First-principles data

* BaGe2Ir2 [Fddd, #70]: DFT-r2SCAN energy above hull 44 meV/atom, cohesive energy 5.47 eV/atom, states at Fermi level 0.41 per eV per atom, unenhanced Sommerfeld coefficient 4.80 mJ/(mol K²), density 10.21 g/cm³, formation energy with spin-orbit coupling -0.640 eV/atom
* Hf2Zn6Zr [P6/mmm, #191]: DFT-r2SCAN energy above hull 14 meV/atom, cohesive energy 3.33 eV/atom, states at Fermi level 0.61 per eV per atom, unenhanced Sommerfeld coefficient 12.96 mJ/(mol K²), density 9.30 g/cm³, formation energy with spin-orbit coupling -0.302 eV/atom
* Ga4Ir3RhY2 [P-4m2, #115]: DFT-r2SCAN energy above hull 9 meV/atom, cohesive energy 5.47 eV/atom, states at Fermi level 0.43 per eV per atom, unenhanced Sommerfeld coefficient 10.1 mJ/(mol K²), density 10.54 g/cm³, formation energy with spin-orbit coupling -0.817 eV/atom
* Mn3O2Ra2Sb2 [I4/mmm, #139]: DFT-r2SCAN energy above hull 29 meV/atom, cohesive energy 4.00 eV/atom, states at Fermi level 0.08 per eV per atom, unenhanced Sommerfeld coefficient 1.71 mJ/(mol K²), density 7.10 g/cm³, formation energy with spin-orbit coupling -1.405 eV/atom
* Y2AuSe [Cmcm]: DFT-r2SCAN energy above hull 4 meV/atom, cohesive energy 5.05 eV/atom, states at Fermi level 0.47 per eV per atom, unenhanced Sommerfeld coefficient 4.44 mJ/(mol K²), density 7.80 g/cm³, formation energy with spin-orbit coupling -1.525 eV/atom
* Al2Ni9Sn [P4/mmm, #123]: DFT-r2SCAN energy above hull 11 meV/atom, cohesive energy 4.68 eV/atom, states at Fermi level 0.59 per eV per atom, unenhanced Sommerfeld coefficient 16.8 mJ/(mol K²), density 8.43 g/cm³, formation energy with spin-orbit coupling -0.316 eV/atom
* B2GeMn2Rh5 [P4/mbm, #127]: DFT-r2SCAN energy above hull 0.0 meV/atom, cohesive energy 5.57 eV/atom, states at Fermi level 0.19 per eV per atom, unenhanced Sommerfeld coefficient 4.5 mJ/(mol K²), density 9.55 g/cm³
* NbNi3 [Pmmn, #59]: DFT-r2SCAN energy above hull 0.0 meV/atom, cohesive energy 5.38 eV/atom, states at Fermi level 0.63 per eV per atom, unenhanced Sommerfeld coefficient 5.96 mJ/(mol K²), density 9.28 g/cm³
* CeTcSi [Pnma]: DFT-r2SCAN energy above hull 0.0 meV/atom, cohesive energy 5.61 eV/atom, states at Fermi level 1.21 per eV per atom, unenhanced Sommerfeld coefficient 8.58 mJ/(mol K²), density 8.03 g/cm³
* Sc3Zn4Ge4 [C2/m]: DFT-r2SCAN energy above hull 93 meV/atom, cohesive energy 3.46 eV/atom, states at Fermi level 0.29 per eV per atom, unenhanced Sommerfeld coefficient 7.6 mJ/(mol K²), density 5.96 g/cm³
* CrSbTe4 [C2/m, #12]: r2SCAN+rVV10 energy above hull 41 meV/atom, cohesive energy 2.96 eV/atom, states at Fermi level 0.50 per eV per atom, unenhanced Sommerfeld coefficient 7.14 mJ/(mol K²), density 6.56 g/cm³, formation energy with spin-orbit coupling -0.207 eV/atom
* AgAu2Sc4Zn [R-3m, #166]: DFT-r2SCAN energy above hull 13 meV/atom, cohesive energy 4.02 eV/atom, states at Fermi level 0.62 per eV per atom, unenhanced Sommerfeld coefficient 11.76 mJ/(mol K²), density 8.06 g/cm³, formation energy with spin-orbit coupling -0.632 eV/atom
* Ca2Ge3Pt4 [Cmce, #64]: DFT-r2SCAN energy above hull 49 meV/atom, cohesive energy 5.11 eV/atom, states at Fermi level 0.44 per eV per atom, unenhanced Sommerfeld coefficient 9.27 mJ/(mol K²), density 11.11 g/cm³, formation energy with spin-orbit coupling -0.800 eV/atom
* RhIrZn4Si2 [P-6m2]: DFT-r2SCAN energy above hull 2 meV/atom, cohesive energy 3.91 eV/atom, states at Fermi level 0.16 per eV per atom, unenhanced Sommerfeld coefficient 3.04 mJ/(mol K²), density 8.74 g/cm³, formation energy with spin-orbit coupling -0.435 eV/atom
* Pt5V3 [P4/mmm, #123]: DFT-r2SCAN energy above hull 37 meV/atom, cohesive energy 5.90 eV/atom, states at Fermi level 0.69 per eV per atom, unenhanced Sommerfeld coefficient 13.12 mJ/(mol K²), density 16.27 g/cm³, formation energy with spin-orbit coupling -0.581 eV/atom
* ordered Mg0.25Zn0.75Cu [P4/mmm, #123]: DFT-r2SCAN energy above hull 42 meV/atom, cohesive energy 2.81 eV/atom, states at Fermi level 0.25 per eV per atom, unenhanced Sommerfeld coefficient 1.16 mJ/(mol K²), density 7.57 g/cm³
* SrCo3Ga2 [P6/mmm]: DFT-r2SCAN energy above hull 235 meV/atom, cohesive energy 3.67 eV/atom, states at Fermi level 0.61 per eV per atom, unenhanced Sommerfeld coefficient 8.58 mJ/(mol K²), density 6.89 g/cm³
* CmPt2 [Fd-3m, #227]: DFT-r2SCAN energy above hull 0.0 meV/atom, cohesive energy 6.17 eV/atom, states at Fermi level 0.37 per eV per atom, unenhanced Sommerfeld coefficient 1.06 ×10⁻⁴ k_B/K per atom, density 18.5 g/cm³, net moment 0.00 μB per formula unit
* MgRh4Si6 [I-42m]: DFT-r2SCAN energy above hull 76 meV/atom, cohesive energy 5.28 eV/atom, states at Fermi level 0.11 per eV per atom, unenhanced Sommerfeld coefficient 2.9 mJ/(mol K²), density 5.83 g/cm³
* In6LaSr5 [Cmmm, #65]: DFT-r2SCAN energy above hull 26 meV/atom, cohesive energy 2.83 eV/atom, states at Fermi level 0.54 per eV per atom, unenhanced Sommerfeld coefficient 15.2 mJ/(mol K²), density 5.31 g/cm³
* Au6CrMg [P4/mmm, #123]: DFT-r2SCAN energy above hull 33 meV/atom, cohesive energy 3.44 eV/atom, states at Fermi level 0.34 per eV per atom, unenhanced Sommerfeld coefficient 6.40 mJ/(mol K²), density 15.18 g/cm³, formation energy with spin-orbit coupling -0.228 eV/atom
* Ag3Ca2Sc [P4/mmm, #123]: DFT-r2SCAN energy above hull 30 meV/atom, cohesive energy 3.06 eV/atom, states at Fermi level 0.71 per eV per atom, unenhanced Sommerfeld coefficient 9.96 mJ/(mol K²), density 5.36 g/cm³
* Sc4Pt2AgGa [R-3m]: DFT-r2SCAN energy above hull 33 meV/atom, cohesive energy 5.05 eV/atom, states at Fermi level 0.56 per eV per atom, unenhanced Sommerfeld coefficient 10.48 mJ/(mol K²), density 8.43 g/cm³, formation energy with spin-orbit coupling -0.894 eV/atom
* Y3AgSn3 [C2/m]: DFT-r2SCAN energy above hull 43 meV/atom, cohesive energy 4.30 eV/atom, states at Fermi level 0.49 per eV per atom, unenhanced Sommerfeld coefficient 8.05 mJ/(mol K²), density 6.68 g/cm³, formation energy with spin-orbit coupling -0.731 eV/atom
* Mg4P6Rh7 [Im-3m, #229]: DFT-r2SCAN energy above hull 0.0 meV/atom, cohesive energy 4.68 eV/atom, states at Fermi level 0.26 per eV per atom, unenhanced Sommerfeld coefficient 10.5 mJ/(mol K²), density 6.89 g/cm³
* Ag5Ba2Ga3 [P-4m2, #115]: DFT-r2SCAN energy above hull 24 meV/atom, cohesive energy 2.98 eV/atom, states at Fermi level 0.39 per eV per atom, unenhanced Sommerfeld coefficient 9.1 mJ/(mol K²), density 7.18 g/cm³
* La2RuAl3 [P63/mmc]: DFT-r2SCAN energy above hull 0.0 meV/atom, cohesive energy 4.73 eV/atom, states at Fermi level 0.29 per eV per atom, unenhanced Sommerfeld coefficient 4.08 mJ/(mol K²), density 6.02 g/cm³
* Ca2Ir2Si [C2/c, #15]: DFT-r2SCAN energy above hull 0.0 meV/atom, cohesive energy 5.42 eV/atom, states at Fermi level 0.23 per eV per atom, unenhanced Sommerfeld coefficient 2.65 mJ/(mol K²), density 8.11 g/cm³, formation energy with spin-orbit coupling -0.790 eV/atom
* Ce6S12Sb [R-3, #148]: r2SCAN+rVV10 energy above hull 48 meV/atom, cohesive energy 5.41 eV/atom, states at Fermi level 1.09 per eV per atom, unenhanced Sommerfeld coefficient 48.6 mJ/(mol K²), density 4.61 g/cm³, formation energy with spin-orbit coupling -1.949 eV/atom
* Au5Ni [C2/m, #12]: DFT-r2SCAN energy above hull 62 meV/atom, cohesive energy 3.57 eV/atom, states at Fermi level 0.36 per eV per atom, unenhanced Sommerfeld coefficient 5.10 mJ/(mol K²), density 17.55 g/cm³, formation energy with spin-orbit coupling 0.054 eV/atom
* CrLa2N3 [Immm, #71]: DFT-r2SCAN energy above hull 43 meV/atom, cohesive energy 5.55 eV/atom, states at Fermi level 0.22 per eV per atom, unenhanced Sommerfeld coefficient 3.12 mJ/(mol K²), density 6.73 g/cm³
* Cu3MnS2Te2 [Cmm2, #35]: DFT-r2SCAN energy above hull 76 meV/atom, cohesive energy 3.49 eV/atom, states at Fermi level 0.37 per eV per atom, unenhanced Sommerfeld coefficient 6.96 mJ/(mol K²), density 5.26 g/cm³, formation energy with spin-orbit coupling -0.322 eV/atom